Computed values

At the HSE06 with spin–orbit coupling level, electron transport in Li$_4$TaNb$_3$O$_{12}$ (lithium tantalum niobium oxide) (space group R3) shows a peak τ-scaled power factor σS²/τ at 300 K of 25 ×10¹⁰ W/(m K² s), a peak τ-scaled power factor σS²/τ at 600 K of 41 ×10¹⁰ W/(m K² s) and a peak τ-scaled power factor σS²/τ at 900 K of 44 ×10¹⁰ W/(m K² s). At the r2SCAN+rVV10 and HSE06 level, C5H11CoNO7S (space group P2_1) shows a maximum longitudinal piezoelectric coefficient e$_{33}$* of 0.05 C/m², a longitudinal piezoelectric d constant maximised over direction of 1.7 pC/N, a largest shear piezoelectric strain coefficient of 4.2 pC/N, a magnitude of the hydrostatic piezoelectric coefficient d$_h$ of 0.4 pC/N, a highest longitudinal piezoelectric coefficient g of 42.8 mV m/N and a maximum k_t² of 0.1 %. At the MS-B86bl level, a neutral Nb vacancy (site 3 of 3) in Nb3Mo3CN5 (space group P3m1) (48-atom cell) shows an electronic DOS in a window of about ±0.4 eV centered on the Fermi energy of 0.440 states/eV per atom. At the DFT-r2SCAN level, rossite (CaV$_2$O$_6$·4H$_2$O) shows a modulus of rigidity of 17.6 GPa, a Young's modulus of 46.7 GPa, a Poisson's ratio of 0.33, a crystallographic density D$_x$ of 2.47 g/cm³, a K of 42.2 GPa and a universal elastic anisotropy (A$_U$) of 1.3. In experiments on CaV2O6·4H2O (P-1), the density is 2.45 g/cm³ (rossite). According to r2SCAN+rVV10, amorphous Si50Al35Sr15 oxynitride with 11% N (remark: a learned potential made the glass; this method failed its lab check; its conductivities tend to be low) has an Allen–Feldman (AF) thermal conductivity at T = 300 K of 0.857 W/m·K and a thermal diffusivity (300 K) of 0.442 mm²/s. At the PBEsol on HSE06 bands with spin–orbit coupling level, CsRbCa$_2$P$_2$ (cesium rubidium calcium phosphide) (space group P4mm) shows a direction-averaged μ$_e$ at 300 K of 101.7 cm2/V·s, a 300 K electron mobility parallel to the basal plane of 105.4 cm2/V·s and an electron mobility parallel to c at 300 K of 94.29 cm2/V·s. At the DD-RSH-CAM level, an As vacancy in chalcopyrite magnesium germanium diarsenide shows a (+3/+2) triple donor level above the valence band of 0.13 eV, a (+3/+2) triple donor level below the conduction band of 1.59 eV, a (+2/+1) double donor level above the valence band of 0.15 eV, a (+2/+1) double donor level below the conduction band of 1.57 eV, a (+1/0) donor level above the valence band of 0.53 eV and a (+1/0) donor level below the conduction band of 1.19 eV. At the DFT-r2SCAN level, Y in Cu at 800 K shows a free energy of solute segregation to grain boundaries of -1.38 eV, a segregation energy at the most favorable site of -1.65 eV and a change in crystal volume due to one solute atom of 16.6 Å^3.